Calculated properties

We ran r2SCAN+U on Ba2 Co1 Cu2 O7 Y1 (Pmmm) and found that its cell volume (Z = 1) is 174.3 Å³.
When C1 N1 V1 Zr1 (R-3m) is calculated with r2SCAN, the cell volume (hexagonal axes) is 255.2 Å³, the number of formula units Z is 6 and the volume per atom is 10.63 Å³.
We ran r2SCAN on Co2 Sc1 Ti1 (Fm-3m) and found that its cell volume is 229.6 Å³ and its number of atoms in the cell is 16.
When Ba2Ir3O8 (C2/m) is calculated with r2SCAN, the cell volume is 393.1 Å³ and the number of atoms in the cell is 26.
We ran optB86b-vdW on Ba15 O14 (Fmmm) and found that its cell volume (Z = 4) is 2532 Å³.
We ran LDA on S1 Se3 (Im-3m) and found that its cell volume (Z = 2) is 159.5 Å³.
We ran PET-MAD-S 1.6 (machine-learned potential) on Cd1 Hg1 Te2 (Pmn2_1) and found that its cell volume is 299.0 Å³ and its number of formula units Z is 2.
When Al1 N5 Sc3 Y1 (R3m) is calculated with MACE-MPA-0+D3(BJ) (machine-learned potential), the cell volume (hexagonal axes) is 337.4 Å³ and the number of atoms in the cell is 30.
We ran WC on Ag2 Na1 Rb1 Se2 (P-3m1) and found that its cell volume is 148.7 Å³, its number of atoms in the cell is 6 and its volume per atom is 24.78 Å³.
When MgZnSe2 (R3m) is calculated with PBE, the cell volume (hexagonal axes) is 302.3 Å³ and the number of formula units Z is 3.
When H1 Nb1 Se2 (P6_3/mmc) is calculated with vdW-DF-cx, the cell volume is 133.8 Å³ and the number of atoms in the cell is 8.
When Heusler Ru2HfSn (Fm-3m) is calculated with r2SCANh, the cell volume is 260.5 Å³ and the number of atoms in the cell is 16.
When Mg1 O2 Sn1 (P4mm) is calculated with PBE+D3(BJ), the cell volume (4 atoms) is 68.37 Å³ and the volume per atom is 17.09 Å³.
When Li1 O2 Y1 (P2_1/c) is calculated with PBEsol, the cell volume is 172.8 Å³ and the number of formula units Z is 4.
We ran HSE06 on C1 Nb2 Si1 (Imm2) and found that its cell volume (8 atoms) is 104.0 Å³.
We ran PBE on Ag2 Au3 In2 Sb3 (C2/m) and found that its cell volume (20 atoms) is 491.5 Å³ and its volume per atom is 24.57 Å³.